{"formula": "SnSe", "sg": "I4/m, tetragonal", "xc": "optPBE-vdW", "unit-cell volume (Z = 8) [Å³]": 558.3}
{"formula": "BaPd2Sn", "sg": "Pmmn, orthorhombic", "xc": "r2SCAN+rVV10", "unit-cell volume (8 atoms) [Å³]": 203.4, "volume per atom [Å³]": 25.42}
{"formula": "CdPtF6", "sg": "R-3", "xc": "DFT-r2SCAN", "unit-cell volume (hexagonal axes) [Å³]": 331.0, "number of atoms in the cell": 24}
{"formula": "Ag2InSeS2", "sg": "Cc, monoclinic", "xc": "MACE-MPA-0 (machine-learned potential)", "unit-cell volume (Z = 4) [Å³]": 620.0}
{"formula": "ZrVReO8", "sg": "P21", "xc": "r2SCAN+rVV10", "unit-cell volume [Å³]": 273.2, "number of formula units Z": 2}
{"formula": "Cs3LuAs2", "sg": "Ibam, orthorhombic", "xc": "DFT-r2SCAN", "unit-cell volume (24 atoms) [Å³]": 1020}
{"formula": "CrTa4VB6", "sg": "P2/m", "xc": "DFT-HSE06", "unit-cell volume [Å³]": 132.2, "number of atoms in the cell": 12}
{"formula": "MgZnGe2O6", "sg": "Cm", "xc": "SevenNet-0 (machine-learned potential)", "unit-cell volume [Å³]": 228.7, "number of atoms in the cell": 20}